First-principles data

| formula | symmetry | functional | density [g/cm³] | energy above competing phases [meV/atom] | cohesive energy [eV/atom] |
|---|---|---|---|---|---|
| CsTaSe$_3$ | P6$_3$mc | r²SCAN+rVV10 | 6.07 | 5 | 4.62 |